First-principles data

At the HSE06 level, Rb2Th(SH)2S2 (No. 12) shows a computed E_gap of 3.4 eV.

According to HSE06, a (10-10) slab of V2Fe (No. 164) (14.0 Å film) has a computed E_gap of 0.0 eV.

At the LDA level, C4H7BrINS2 (No. 9) (-3% uniaxial strain along [100]) shows a computed E_gap of 2.4 eV.

At the HSE06 level, ordered In0.5Al0.5As0.75Sb0.25 (No. 8) shows a computed E_gap of 1.1 eV.